r2SCANh run on TiHf8Li18N18 (P-3m1) finished: cell volume (Z = 1) = 437.4 Å³, volume per atom = 9.720 Å³
PET-OMat-S (machine-learned potential) run on Fe5Mn5B4Si2 (Cm) finished: cell volume = 316.3 Å³, number of formula units Z = 2
PET-OMat-S+D3(BJ) (machine-learned potential) run on AuGaTe2 (P1) finished: cell volume (Z = 2) = 224.6 Å³
r2SCAN run on Zn12Li (I4/mmm) finished: cell volume (26 atoms) = 389.2 Å³, volume per atom = 14.97 Å³
PET-OMat-S (machine-learned potential) run on Rh2ScLaTe2 (P-4m2) finished: cell volume (6 atoms) = 140.3 Å³
r2SCAN+D3(BJ) run on KBC (P63/mmc) finished: cell volume = 68.19 Å³, number of atoms in the cell = 6
PET-OMat-S (machine-learned potential) run on SnPb5Se5S (Pm) finished: cell volume = 351.4 Å³, number of formula units Z = 1
r2SCAN run on Ir8Cu (I4/mmm) finished: cell volume = 252.4 Å³, number of atoms in the cell = 18
HSE06 run on Sr4Ni4Sn7Si (Cm) finished: cell volume = 750.8 Å³, number of formula units Z = 2
PBE run on InNi2Sc2 (P4/mbm) finished: cell volume (Z = 2) = 171.8 Å³
r2SCAN+rVV10 run on bcc W finished: cell volume = 31.57 Å³, number of atoms in the cell = 2
M06-SX run on ordered Ta0.75Nb0.25CoSi (P-43m) finished: cell volume (12 atoms) = 172.2 Å³, volume per atom = 14.35 Å³
MACE-MPA-0 (machine-learned potential) run on ErTlS2 (R-3m) finished: cell volume (hexagonal axes, Z = 3) = 312.5 Å³
rev-vdW-DF2 run on Ta2CSeTe (P3m1) finished: cell volume (5 atoms) = 91.77 Å³
r2SCAN run on NbErO4 (I4_1/amd) finished: cell volume = 341.3 Å³, number of atoms in the cell = 24
HSE06 run on BeAlB3O7 (C2221) finished: cell volume = 352.8 Å³, number of atoms in the cell = 48
r2SCAN+D4 run on Y2O5C (Cmcm) finished: cell volume = 385.3 Å³, number of formula units Z = 4
r2SCAN run on In2MgF8 (C2/m) finished: cell volume = 271.7 Å³, number of atoms in the cell = 22, volume per atom = 12.35 Å³
PET-OMAD-S+D3(BJ) (machine-learned potential) run on B3 ZnO finished: cell volume = 92.69 Å³, number of formula units Z = 4
r2SCAN+rVV10 run on SnAs2S (Pm) finished: cell volume = 213.8 Å³, number of atoms in the cell = 8
HSE06+D3 run on Lu6TeO12 (R-3) finished: cell volume (hexagonal axes) = 735.3 Å³, number of atoms in the cell = 57
PET-OMat-S (machine-learned potential) run on Lu2NAs (R-3m) finished: cell volume (hexagonal axes) = 213.9 Å³, number of atoms in the cell = 12
PET-OMAD-S (machine-learned potential) run on WAsO4 (Amm2) finished: cell volume = 190.2 Å³, number of atoms in the cell = 12
PET-MAD-S 1.6 (machine-learned potential) run on VTaC2 (P4/mmm) finished: cell volume = 40.71 Å³, number of formula units Z = 1
r2SCAN+rVV10 run on AlNaPo2 (I4/mcm) finished: cell volume (Z = 4) = 495.2 Å³, volume per atom = 30.95 Å³
PET-OMat-S (machine-learned potential) run on CuCoTi2 (P2_1/m) finished: cell volume = 111.2 Å³, number of atoms in the cell = 8
SevenNet-l3i5 (machine-learned potential) run on BaMn2Bi2 (P21/m) (remark: not the ground state; doubtful: it relaxed to a cell whose proportions differ from the given one's by over 8%) finished: cell volume = 294.4 Å³, number of formula units Z = 2
HSE06 run on Ti3La (Cmmm) (remark: doubtful: it relaxed to a cell whose proportions differ from the given one's by over 8%) finished: cell volume = 163.7 Å³, number of atoms in the cell = 8
r2SCAN run on ordered InSb0.5P0.5 (I-42d) finished: cell volume = 481.3 Å³, number of atoms in the cell = 16
r2SCAN+U run on Fe2Sr3O5Cl2 (I4/mmm) finished: cell volume = 373.7 Å³, number of formula units Z = 2
PBE+D3(BJ) run on Ga8Te2Se5S (Pm) finished: cell volume = 410.5 Å³, number of formula units Z = 1
r2SCAN+rVV10 run on C10H12Br2CuN4O2 (P-1) finished: cell volume = 322.1 Å³, number of atoms in the cell = 31